First-principles data

Calculations on LiNpBr6 (R-3) with r2SCAN+rVV10 yield an average electron effective mass of 9.20 m_0.
Calculations on PtTi6N4 (Cmcm) with HSE06 yield a bandgap calculated with spin–orbit coupling (SOC) of 0.00 eV.
With HSE06, we obtain for Ta2Cr3Mn (R-3m) (on the lattice of Ta2V3Mn) a density of electronic states g(E) within roughly 0.2 eV on either side of the Fermi level of 0.918 states/eV per atom.
Calculations on glassy Ge0.35Sb0.06Te0.59 with r2SCAN with HSE06's shift (remark: a learned potential made the glass) yield a n at 1550 nm of 4.845.
Calculations on HfTi4Sn (P6/mmm) with r²SCAN yield a mean Ti spin magnetic moment including the spin polarization it induces of 0.89 Bohr magnetons.
Calculations on FrNiFeF6 (Imma) with r2SCAN+U yield a Weiss temperature θW of -232 K.
With r2SCAN+rVV10, we obtain for MgCd5P2Cl6 (P-3m1) an electron mass m* in the basal (ab) plane of 0.30 m_0 and an electron mass parallel to the c-axis of 0.29 m_0.
With PET-MAD-S 1.6 (machine-learned potential), we obtain for Ru2As3Bi (Pm) a V/N of 18.7 Å³/atom.
With r²SCAN, we obtain for Pd9InSb2 (P4/mmm) an ε′(633 nm) of -8.1 and an Im(ε) at 633 nm of 33.
Calculations on the (100) surface of Ni4Cu3Zn (I4/mmm) (9.9 Å film) with PBEsol (remark: doubtful) yield a density of electronic states g(E) within roughly 0.2 eV on either side of the Fermi level of 1.418 states/eV per atom.
Calculations on Ba4TbSbO8 (Cmmm) with r²SCAN yield a shortest Sb–O distance of 1.98 angstrom, a shortest Tb–O distance of 2.24 angstrom and a shortest Ba–O distance of 2.51 angstrom.
Calculations on BaSr2CaPt (P4/mmm) with r²SCAN yield a shear elastic modulus of 13.1 GPa, an elastic modulus of 33.2 GPa, a Poisson's ratio of 0.27, a theoretical density of 4.25 g/cm^3, a bulk modulus B of 23.7 GPa and a universal anisotropic index of 0.22.
Calculations on LiAg4F5 (I4) with r²SCAN yield an average electron effective mass of 0.66 m_0.
With r²SCAN, we obtain for Y5Ir2Ge (I4/mcm) a lightness (L*) of 77, a CIE 1976 a* coordinate of 0.00, a b* of 2 and a CIELAB chroma C* of 2.
With r²SCAN, we obtain for Pt3Sn2Ge2 (C2/m) a N_5d(EF) of Pt in states/(eV·Pt atom) of 0.21, a N_5s(EF) of Sn in states/(eV·Sn atom) of 0.056, a N_5p(EF) of Sn in states/(eV·Sn atom) of 0.33, a N_4s(EF) of Ge in states/(eV·Ge atom) of 0.047 and a N_4p(EF) of Ge in states/(eV·Ge atom) of 0.36.
Calculations on MnV5O12 (C2) with r2SCAN + SOC yield a m_orb(Mn) for M ∥ [−0.43 0 1] of -0.003 Bohr magnetons and a Mn orbital moment for magnetization along the b axis of -0.003 Bohr magnetons.
Calculations on Sr2BiGaS5 (Cmc21) with r2SCAN+rVV10 yield a calculated smallest valence-to-conduction band separation at the same k-point of 2.08 eV and a bandgap calculated with spin–orbit coupling (SOC) of 1.69 eV.
Calculations on Sr3PbO4 (Amm2) with PBEsol yield a ΔEf of -2.39 eV per atom.
With r²SCAN, we obtain for YZr2N3 (I4/mmm) a Bader partial charge averaged over Y sites of 1.87 e, a Bader partial charge averaged over Zr sites of 2.01 e and a Bader partial charge averaged over N sites of -1.96 e.
Calculations on the MgSc4Ag5 (110) surface (P4/mmm) (9.4 Å thick film) with HSE06 yield a density of electronic states g(E) within roughly 0.2 eV on either side of the Fermi level of 0.666 states/eV per atom.
Calculations on chalcopyrite CuInSe2 (I-42d) with r²SCAN yield an αV/3 at 300 K of 8.8 ppm/°C, a linear thermal expansivity α averaged over the range 300–1000 K of 9.3 ppm/°C, a fully quasi-harmonic thermal expansion coefficient at 300 K of 9.4 ppm/°C, a Grüneisen parameter γ at 300 K of 0.99, a (∂P/∂T)_V at 300 K of 1.6 MPa/K and a volumetric expansion from zero-point vibrations relative to the static lattice of 0.41 % of volume. In experiments on CuInSe2 (I-42d), the linear thermal expansion coefficient is 6.6 10⁻⁶/K.
Calculations on NaAg2InF6 (P21/c) with r²SCAN yield a calculated smallest valence-to-conduction band separation at the same k-point of 2.20 eV.
Calculations on an O substitutional on F (O_F) in YF3 (P63/m) with r2SCAN with HSE06 band edges yield a ZPL (e⁻ capture at q = 0) of 6.25 eV, a dFC (electron capture, initial charge state 0) of 1.91 eV, a mean phonon energy ħω for electron capture at q = 0 of 43 meV, a lower bound to the Huang-Rhys S factor for electron capture at a centre in charge state 0 of 44.9, a classical CC-diagram barrier to nonradiative electron trapping by a defect of charge 0 of 2.47 eV and a peak emission energy Eem for electron capture at charge 0 (if radiative) of 4.34 eV.
With r²SCAN, we obtain for LaNi2GeN (Cmcm) a bulk modulus B of 148 GPa.
With r²SCAN, we obtain for Sr3CrN3 (Cmcm) a distance to the convex hull of 65 meV atom⁻¹, an E_coh of 4.24 eV per atom and a theoretical density of 4.65 g/cm^3.
With r²SCAN, we obtain for the LiSrBS3 (010) surface (Pnma) (terminated by half a plane of Li over S) a γ_surf of 0.36 J m-2.
With PBEsol, we obtain for NaMnAsO4 (I-4) a theoretical density of 3.290 g/cm^3, an average nearest-neighbour interatomic distance of 1.849 angstrom, an a-axis length of 5.004 angstrom, a unit-cell parameter c of 8.740 angstrom and a ⟨d⟩ from the Mn site to its 4 NNs of 1.994 angstrom.
With r²SCAN, we obtain for Ba2YbCu3O7 (Pmmm) a plasma energy of 2.19 eV, a √⟨v_F²⟩ of 3.47 ×10⁵ m/s, a λ × ρ0 of 37.5 ×10⁻¹⁶ Ω m², a minimum plasma frequency of 0.41 eV, a Drude plasma energy (maximum over directions) of 3.28 eV and a resistivity–mean free path product along the best axis of 17.7 ×10⁻¹⁶ Ω m².
Calculations on AgIn2SbTe2 (I-4m2) with r2SCAN+rVV10 yield a theoretical density of 5.84 g/cm^3, an energy above the lowest-energy combination of other phases of 17 meV atom⁻¹ and an E_coh of 2.99 eV per atom.
Calculations on CaInMo2O8 (I-4) with r2SCAN+U and HSE06 yield a band center of the strongest IR absorption of 683 cm^-1, an intensity of the strongest infrared line of 3678 km/mol, an infrared intensity sum of 11400 km/mol and a max. polar LO freq. of 864 cm^-1.
Calculations on RuAsP (P2/m) (temperature: 300 K) with r²SCAN yield a κph of 28 W m-1 K-1, a lattice contribution to thermal conductivity in the isotopically pure limit of 30 W m-1 K-1, a polycrystalline lattice thermal conductivity (100 nm grain size) of 16 W m-1 K-1, a phonon thermal diffusivity of 12 mm²/s, a CV per unit volume of 2.31 MJ/(m³ K) and a mode-heat-capacity-weighted average anharmonic linewidth as a percentage of frequency of 0.44.
With r²SCAN, we obtain for Pt3InGa2 (P21/m) an intensity reflection coefficient at 450 nm of 49 %, an intensity reflection coefficient at 550 nm of 53 %, an intensity reflection coefficient at 633 nm of 54 % and an intensity reflection coefficient at 650 nm of 55 %.